CaZrPbO5 (P-1), -1.2% uniaxial strain along [100] by r2SCAN → wavenumber of the lowest-lying optical phonon at the Brillouin zone centre (negative if imaginary) 58.75 cm-1, mean clamped-ion dielectric constant 4.755, n∞ (orientational average) 2.181